Computed values

Task: estimate the r²SCAN result for Zr2Rh3Cd in P-3m1.
Answer: maximum ρλ over the transport axes 14.6 ×10⁻¹⁶ Ω m²

Task: estimate the HSE06 + SOC result for the interface of indium phosphide with AlAs0.25P0.3125Sb0.4375, strained to InP (001).
Answer: valence band offset (InP relative to AlAs0.25P0.3125Sb0.4375) -0.368 eV, calculated energy gap of InP 1.384 eV and calculated energy gap of AlAs0.25P0.3125Sb0.4375 1.409 eV

Task: estimate the r²SCAN+rVV10 result for PtSnS2 in Pc.
Answer: cell volume per atom 21 A^3/atom

Q: What does HSE give for substitutional nitrogen on the tellurium site (N_Te) in Zn2TeS in Cm (site at 0.43 0 0.79, multiplicity 2, Wyckoff letter a)?
A: The transition level ε(0/−) measured from the VBM is 0.05 eV and the transition level ε(0/−) measured down from the CBM is 2.06 eV.